Computed values

| compound | symmetry | method | result |
|---|---|---|---|
| KTaF₆ (potassium hexafluorotantalate) | Fm3̄m, no. 225 | HSE06 | computed smallest direct band-gap energy Eg,dir 8.84 eV; D_calc 2.89 g cm⁻³ |
| LaLiRb₂H₅ | P4/nmm, no. 129 | PBE | enthalpy of formation -0.36 eV atom⁻¹ |